Calculated properties

cubic Rb3OI [Pm-3m], Te replacing I, 1 in 7 | DD-r2SCANH | theoretical occupied-unoccupied gap: 1.906 eV | net magnetic moment of the simulation cell (spin only): 1 μB | largest atomic spin magnetic moment: 0.911 μB
monoclinic NbSeBr3 [P2/c], neutral Nb interstitial, 40-atom cell | rVV10 | theoretical occupied-unoccupied gap: 0.094 eV